- amorphous Zr0.62Si0.26Ti0.12 alloy: r2SCAN meta-GGA (remark: a learned potential made the glass) vibrational specific heat (harmonic, T = 100 K) 0.211 J/g·K, vibrational specific heat (harmonic, T = 150 K) 0.272 J/g·K, vibrational specific heat (harmonic, T = 200 K) 0.303 J/g·K, vibrational specific heat (harmonic, T = 250 K) 0.321 J/g·K, vibrational specific heat (harmonic, T = 300 K) 0.331 J/g·K, vibrational specific heat (harmonic, T = 400 K) 0.342 J/g·K
- PdCu4 (space group P4_2/m, no. 84): r2SCAN meta-GGA theoretical E_gap 0.00 eV
- NbFe4Ir (space group F-43m, no. 216): r2SCAN + SOC net spin magnetization 1.51 T
- BaPdInGe2 (space group I4mm): r2SCAN meta-GGA intraband plasma frequency 4.24 eV, square root of the mean-square Fermi velocity 7.05 ×10⁵ m/s, product of electrical resistivity ρ and carrier mean free path λ 20.2 ×10⁻¹⁶ Ω m², minimum unscreened plasma frequency 4.17 eV, maximum plasma energy ħω_p 4.40 eV, resistivity × MFP along the best axis 18.7 ×10⁻¹⁶ Ω m²
- Ba2AuZn4Al3 (space group P-4m2, no. 115): r2SCAN meta-GGA DOS(EF) 0.42 per eV per atom
- alpha-Bi2Ti4O11, chlorine substitutional on oxygen (Cl_O), site 8f at 0.18 0.26 0.72: r2SCAN with HSE06 band edges (remark: further charges may be stable) transition level ε(0/+) measured from the VBM 3.59 eV, transition level ε(0/+) measured down from the CBM 0.01 eV
- C4H8Cl2GeO2 (space group C2/c), holes: r2SCAN + SOC S (600 K, doping 1e+18 cm⁻³) 750 uV/K, S (600 K, doping 1e+19 cm⁻³) 552 uV/K, S (600 K, doping 1e+20 cm⁻³) 355 uV/K, S (600 K, doping 1e+21 cm⁻³) 162 uV/K
- Cs2PdF6 (space group Fm-3m): r2SCAN meta-GGA mass-specific isochoric heat capacity at 298 K 0.397 J/g·K
- La2PtCu (space group Pmc2_1, no. 26): r2SCAN meta-GGA maximum ρλ over the transport axes 20.0 ×10⁻¹⁶ Ω m²
- La2Ru2Ge2C (space group C2/m, no. 12): r2SCAN meta-GGA ε″ (interband, 3 eV) 14, ε″ (interband, 5 eV) 8.3
- Ba2Au3Ga4Sb (space group P-4m2, no. 115): r2SCAN meta-GGA C_abs/V of a small sphere in water (400–700 nm) 17 μm²/μm³, C_abs/V of a small sphere in water (700–1350 nm) 5.2 μm²/μm³
- AgAuBr2 (space group C2/m, no. 12): HSE06 hybrid DFT theoretical band gap energy Eg of the free-standing monolayer 2.93 eV
- Ba2NbWN5 (space group Cmc21): r2SCAN shifted to the HSE06 gap direct optical absorption onset E_onset at 1 μm⁻¹ 3.05 eV, theoretical onset–gap separation (E_onset − E_gap) 0.24 eV, direct optical absorption onset E_onset at 10 μm⁻¹ 3.50 eV, linear absorption coefficient (direct transitions, 589 nm) 0.00 per μm, maximum theoretical PV efficiency for a 0.5-micrometer-thick absorber (direct absorption only) 3.7 %
- LiAl3 (space group R-3m, no. 166): r2SCAN meta-GGA theoretical E_gap 0.00 eV
- Mg6PtIn3 (space group Pnnm, no. 58): r2SCAN meta-GGA intraband plasma frequency 4.91 eV, square root of the mean-square Fermi velocity 7.75 ×10⁵ m/s, product of electrical resistivity ρ and carrier mean free path λ 16.7 ×10⁻¹⁶ Ω m², minimum unscreened plasma frequency 4.40 eV, maximum plasma energy ħω_p 5.66 eV, resistivity × MFP along the best axis 12.7 ×10⁻¹⁶ Ω m²
- FeCo4Ni7 (space group P-1, no. 2): BEEF-vdW density of states N(E) averaged over approximately EF ± 0.4 eV 1.079 states/eV per atom, spin polarization near the Fermi level -68.51 %, largest atomic spin magnetic moment 2.742 Bohr magnetons
- MgFeCr4O8 (space group F-43m, no. 216): HSE06 hybrid DFT (remark: the magnetic order is undecided) maximum local magnetic moment 3.31 Bohr magnetons, magnetization 0.16 T, energy of the lowest non-ferromagnetic order relative to the ferromagnetic state -35 meV per magnetic atom
- Ca2Ni12P7 (space group P-6, no. 174): r2SCAN meta-GGA median phonon energy weighted by contribution to the resistivity at 77 K 13 meV
- BaCu2GaGe (space group I-4m2, no. 119): DFT (PBEsol) mass density 6.844 g/cm3, average nearest-neighbor distance ⟨dNN⟩ 2.676 Å, a-axis length 4.315 Å, cell parameter along the c axis 10.60 Å, Cu-site bond length averaged over the 5 nearest neighbours 2.555 Å
- ZrTe2 (space group R-3m, no. 166), at 1.5 GPa: rVV10 lowest optical phonon frequency at Γ (imaginary shown as negative) 96.01 1/cm
- Nb9Te2S3 (space group P2_1/m, no. 11): r2SCAN meta-GGA electronic density of states N(EF) with SO coupling 0.49 per eV per atom
- Ga4AlN4Sb (space group Imm2): HSE06 hybrid DFT density of states N(E) averaged over approximately EF ± 0.4 eV 0.103 states/eV per atom
- Li3PrBi2 (space group P-3m1): HSE06 hybrid DFT (remark: 4f levels left out) theoretical E_gap 0.00 eV
- CePd2Al3 (space group P6/mmm): r2SCAN meta-GGA ε″ (interband, 0.5 eV) 61, ε″ (interband, 0.75 eV) 29, ε″ (interband, 1 eV) 28, ε″ (interband, 1.25 eV) 20, ε″ (interband, 1.5 eV) 17, ε″ (interband, 2 eV) 11
- YCl3 (space group C2/m, no. 12), at 300 K: r2SCAN+rVV10 κL 1.0 W/m·K, κ_lat without phonon-isotope scattering 1.0 W/m·K, lattice thermal conductivity at a grain size of 100 nm 0.88 W/m·K, thermal diffusivity of the lattice 0.78 mm²/s, volumetric heat capacity at constant volume 1.30 MJ/(m³ K), heat-capacity-weighted mean anharmonic linewidth relative to frequency (%) 3.8
- Y3ZrRh4 (space group P4/mmm), +2% biaxial strain in the (001) plane, other dimensions held: r2SCAN meta-GGA (remark: doubtful: the k-mesh, or the interpolation on it, may be too coarse) density of states N(E) averaged over approximately EF ± 0.2 eV 0.543 states/eV per atom
- BaSrCu2O3 (space group P-1, no. 2): DFT (PBEsol) energy of mixing ΔE_mix (reference states: Ba2Cu2O3 and Sr2Cu2O3, both in space group C2/m) 9.479 meV per atom
- Ag2BeSnS4 (110) surface (space group I-42m, no. 121), outermost layer a half layer of Ag, subsurface S, from the bulk band edges: r2SCAN meta-GGA surface electron affinity χ 5.11 eV
- RhPt2 (space group Immm, no. 71): r2SCAN meta-GGA mean imaginary part of the interband dielectric function from 800 to 2500 nm 71
- Li2Ni23O24 (space group P2/m, no. 10), gap: HSE06, wavelength: 589, thickness: 500: r2SCAN+U with independent particles and HSE06's gap, where absorption reaches 1 per μm (remark: by direct transitions alone, 0.47 eV above the indirect gap) absorption onset (α = 1 μm⁻¹) 4.87 eV
- TeO2(100) (paratellurite structure) covered by Cu(111): r2SCAN+rVV10 (remark: this method failed a lab check: a work of adhesion's change between two substrates) interfacial cleavage energy 0.61 J m-2, Wad (capped at 2γ_metal) 0.61 J m-2, wetting angle 132 degrees
- AuSn2 (space group R-3m): r2SCAN meta-GGA per-atom electron population of the occupied Au(5d) states 9.6, band center ε_5d − EF of occupied Au states -5.28 eV, per-atom electron population of the occupied Sn(5s) states 1.7, band center ε_5s − EF of occupied Sn states -6.96 eV, per-atom electron population of the occupied Sn(5p) states 2.5, band center ε_5p − EF of occupied Sn states -3.54 eV